{"compound": "SmBiW2O9", "space_group": "Pnma", "method": "AM05", "conventional cell volume [Å³]": 735.8, "number of atoms in the cell": 52}
{"compound": "La3NiO6", "space_group": "C2/m", "method": "r²SCAN+U", "conventional cell volume (Z = 2) [Å³]": 322.8}
{"compound": "YLuBiO2", "space_group": "I4mm", "method": "HSE06", "conventional cell volume [Å³]": 196.6, "number of formula units Z": 2}
{"compound": "BaRh3As2", "space_group": "C2/m", "method": "r²SCAN", "conventional cell volume (Z = 4) [Å³]": 476.9}
{"compound": "Cs4Ta3BiO12", "space_group": "Im-3m", "method": "MACE-MPA-0 (machine-learned potential)", "conventional cell volume (Z = 2) [Å³]": 610.9, "volume per atom [Å³]": 15.27}
{"compound": "HfZr3Sn2N2", "space_group": "P3m1", "method": "GGA-PBEsol", "conventional cell volume [Å³]": 133.8, "number of atoms in the cell": 8, "volume per atom [Å³]": 16.73}
{"compound": "Nb6WPt", "space_group": "I4/mmm", "method": "r²SCAN", "conventional cell volume (Z = 2) [Å³]": 277.5}
{"compound": "Ni4SnSi3", "space_group": "R3", "method": "r²SCAN", "conventional cell volume (hexagonal axes) [Å³]": 300.2, "number of formula units Z": 3, "volume per atom [Å³]": 12.51}
{"compound": "AlSiTe", "space_group": "R-3m", "method": "r²SCAN+rVV10", "conventional cell volume (hexagonal axes) [Å³]": 488.2, "number of atoms in the cell": 18}
{"compound": "α-lead fluoride", "method": "vdW-DF-C09", "conventional cell volume (Z = 4) [Å³]": 187.2}
{"compound": "FeCuSbAs", "space_group": "P3m1", "method": "GGA-PBEsol", "conventional cell volume [Å³]": 64.22, "number of atoms in the cell": 4, "volume per atom [Å³]": 16.05}
{"compound": "AlCoRhNi", "space_group": "Pmmm", "method": "HSE06", "remark": "doubtful", "conventional cell volume (Z = 1) [Å³]": 50.76}
{"compound": "FrInO2", "space_group": "I-42d", "method": "r²SCAN", "conventional cell volume [Å³]": 350.1, "number of atoms in the cell": 16}
{"compound": "Na2AgCl3", "space_group": "C2/m", "method": "GGA-PBEsol", "conventional cell volume (12 atoms) [Å³]": 254.9}
{"compound": "rock-salt potassium bromide", "space_group": "Fm-3m", "method": "LDA", "conventional cell volume [Å³]": 262.1, "number of formula units Z": 4}
{"compound": "In2Ga4As3Sb3", "space_group": "P3m1", "method": "r²SCAN", "conventional cell volume [Å³]": 332.7, "number of atoms in the cell": 12}
{"compound": "rutile VO2", "space_group": "P42/mnm", "method": "LDA", "conventional cell volume [Å³]": 55.98, "number of atoms in the cell": 6, "volume per atom [Å³]": 9.329}
{"compound": "NiAs-type AlP", "space_group": "P63/mmc", "method": "PET-OMAD-S (machine-learned potential)", "conventional cell volume (Z = 2) [Å³]": 63.56}
{"compound": "NbMoS4", "space_group": "P-6m2", "method": "optB88-vdW", "conventional cell volume [Å³]": 113.5, "number of atoms in the cell": 6}
{"compound": "CoMnSe3", "space_group": "R3c", "method": "r²SCAN", "conventional cell volume (hexagonal axes) [Å³]": 559.8, "number of formula units Z": 6}
{"compound": "Al3In3P4As2", "space_group": "P3m1", "method": "r²SCAN-L", "conventional cell volume (12 atoms) [Å³]": 286.0, "volume per atom [Å³]": 23.83}
{"compound": "Y3ScSi6Ge6", "space_group": "Cm", "method": "r²SCAN", "conventional cell volume [Å³]": 617.4, "number of formula units Z": 2}
{"compound": "AgYSSe", "space_group": "R3m", "method": "TPSS", "conventional cell volume (hexagonal axes) [Å³]": 271.7, "number of formula units Z": 3}
{"compound": "zinc-blende CdTe", "space_group": "F-43m", "method": "GGA-PBE", "conventional cell volume [Å³]": 286.9, "number of atoms in the cell": 8}